| Crystal | Symmetry | Theory | Volume per atom [A^3/atom] |
|---|---|---|---|
| CaYFeTe₄ (calcium yttrium iron telluride) | Pmm2 | r²SCAN | 34 |